Simulation summary

Compound & Space group & Case & Method & Result \\
\hline
Fe5Mn2 & P-1 & - & r2SCAN & largest site-resolved magnetic moment 3.58 μB; saturation magnetization 1.73 T; magnitude of the spin polarization at the Fermi level 28 %; lowest energy among non-FM spin configurations, referenced to FM -11 meV per magnetic atom \\
GeSe3Tl2 & P-1 & Se-on-Tl antisite defect (SeTl), 2i site at (0.11, 0.44, 0.33) & r²SCAN+rVV10 with HSE06 band edges & E_ZPL (electron capture, initial charge +1) 0.84 eV; relaxation energy for electron capture in charge state +1 0.66 eV; average phonon energy for electron capture in charge state +1 13 meV; lower bound on the electron–phonon coupling strength (Huang–Rhys S) for electron capture at defect charge +1 49.7; classical activation energy for non-radiative electron capture by a centre of charge +1 0.01 eV \\
Y2HfO5 & Pnma & - & r2SCAN & conduction-band effective mass 0.83 m_e \\
BaClHO & P6_3mc & - & HSE06 & conduction-band effective mass 0.43 m_e \\